Computed values

r2SCAN meta-GGA predicts that AgAuGeTe4Zn (space group P2) (2:2 superlattice) has an average distance between Ag and its 4 nearest neighbours of 2.769 Å and an average distance between Au and its 4 nearest neighbours of 2.734 Å.